compound & symmetry & functional & result \\
\hline
Mn2RaP2 & #139 & DFT (r2SCAN) & conventional cell volume (Z = 2) 222.5 Å³ \\
WP & P63/mmc & DFT-PBE & conventional cell volume (4 atoms) 58.25 Å³ \\
Ni2Fe & #164 & DFT-PBEsol & conventional cell volume (3 atoms) 31.85 Å³ \\
Tc5Si3 & #140 & DFT (r2SCAN) & conventional cell volume (Z = 4) 425.0 Å³; volume per atom 13.28 Å³ \\
Rh2BeO4 & #227 & DFT (r2SCAN) & conventional cell volume (Z = 8) 535.4 Å³ \\
Al2CuBa2 & #166 & DFT (r2SCAN) & conventional cell volume (hexagonal axes, Z = 3) 494.1 Å³ \\
RuNiLaAs2 & #129 & DFT (r2SCAN) & conventional cell volume (10 atoms) 176.0 Å³ \\
In2Ga2Al2AsSb5 & P1 & DFT (r2SCAN) & conventional cell volume (Z = 1) 358.7 Å³ \\
Tm2B31C4 & #164 & DFT (r2SCAN) & conventional cell volume 294.2 Å³; number of formula units Z 1 \\
ScZr8 & P6/mmm & DFT-PBEsol & conventional cell volume (Z = 1) 199.6 Å³; volume per atom 22.17 Å³ \\
V3ZrO9 & #9 & r²SCAN+U & conventional cell volume 884.0 Å³; number of formula units Z 4 \\
AlScBaB2O7 & #146 & MACE-MPA-0+D3(BJ) (machine-learned potential) & conventional cell volume (hexagonal axes) 587.3 Å³; number of formula units Z 3 \\
AlMo5Nb6 & #71 & PET-OMat-S (machine-learned potential) & conventional cell volume (Z = 2) 407.0 Å³ \\
TiRh2 & Pnma & DFT (r2SCAN) & conventional cell volume (12 atoms) 170.8 Å³ \\
Ca2Ba2O2SeTe & #156 & SevenNet-0 (machine-learned potential) & conventional cell volume (8 atoms) 238.6 Å³ \\
Mo2W4Nb3Ta3 & #139 & DFT (r2SCAN) & conventional cell volume (Z = 2) 402.6 Å³ \\
Hf2CN & #10 & DFT (r2SCAN) & conventional cell volume 143.6 Å³; number of formula units Z 3 \\
beta-BiAgSe2 & - & r²SCAN+rVV10 & conventional cell volume (hexagonal axes) 293.4 Å³; number of formula units Z 3; volume per atom 24.45 Å³ \\
ordered AcFeGe0.5Si1.5 & #38 & DFT (r2SCAN) & conventional cell volume 331.0 Å³; number of atoms in the cell 16 \\
SrPdAuGe2 & F222 & GAM & conventional cell volume 442.2 Å³; number of atoms in the cell 20 \\
Ta2SiGe & Pmmm & DFT-PBE & conventional cell volume 65.80 Å³; number of atoms in the cell 4 \\
SrLaInO4 & I4mm & DFT-PBE & conventional cell volume (14 atoms) 222.8 Å³; volume per atom 15.91 Å³ \\
ZrSn2Se3Te3 & #156 & PBE+D3(BJ) & conventional cell volume (9 atoms) 246.8 Å³; volume per atom 27.43 Å³ \\
ordered Hf0.75Zr0.25O2 & #12 & DFT-PBEsol & conventional cell volume (24 atoms) 300.9 Å³ \\